Formula, Space group, Method, Result
BiInAg4, F-43m, r²SCAN, energy above the convex hull 95 meV/atom; E_coh 2.64 eV/atom; Fermi-level density of states 0.29 per eV per atom; band value of the electronic specific heat coefficient 4.14 mJ/(mol K²); theoretical density 10.02 g cm⁻³
VCu2Te4, P-42m, PBEsol+DMFT, γ 12.040 mJ/(mol K²)
NdHg, Pm-3m, r²SCAN, energy above the convex hull 0.0 meV/atom; Fermi-level density of states 1.10 per eV per atom; band value of the electronic specific heat coefficient 5.16 mJ/(mol K²); theoretical density 10.33 g cm⁻³; net magnetic moment excluding 4f moments 0.47 μB per formula unit; formation energy E_f calculated with spin–orbit coupling (SOC) -0.592 eV/atom
Ca4AuBi, P21/m, r²SCAN, energy above the convex hull 89 meV/atom; E_coh 3.04 eV/atom; Fermi-level density of states 0.34 per eV per atom; band value of the electronic specific heat coefficient 4.86 mJ/(mol K²); theoretical density 5.08 g cm⁻³; formation energy E_f calculated with spin–orbit coupling (SOC) -0.701 eV/atom